Computed values

* FeCoAlB$_2$ [No. 38]: r2SCAN unit-cell volume 89.50 Å³, number of formula units Z 2
* Ba$_3$LaNiO$_6$ [No. 167]: PBE+U unit-cell volume (hexagonal axes, 66 atoms) 1120 Å³